First-principles data

* Zr2TlC (space group P63/mmc): HSE06 with spin–orbit coupling undoped carriers of each sign (300 K) 7.6e+21 per cm³, undoped carriers of each sign (600 K) 7.5e+21 per cm³, undoped carriers of each sign (900 K) 7.5e+21 per cm³
* orthorhombic Ge6 Ta1 Ti2 (space group C222): r2SCAN electrons per atom (filled shells, Ti 3d) 3.0, band centre from the Fermi level (filled shells, Ti 3d) -1.69 eV, electrons per atom (filled shells, Ta 5d) 4.2, band centre from the Fermi level (filled shells, Ta 5d) -2.53 eV, electrons per atom (filled shells, Ge 4s) 1.4, band centre from the Fermi level (filled shells, Ge 4s) -8.50 eV
* rhombohedral F6 Fe1 Mg1 (space group R-3), +2.4% biaxial (0001) strain at constant perpendicular cell length: r2SCAN (remark: doubtful: two programs disagree under PBEsol) magnetic moment 0.5 μB per atom
* orthorhombic Ca2 O4 Ti1 (space group Pnma), F incorporated on the O sublattice, Wyckoff 8d, x = 0.16, y = 0.54, z = 0.28: r2SCAN with HSE06 band edges emission width at 300 K (hole capture at charge 0) 0.75 eV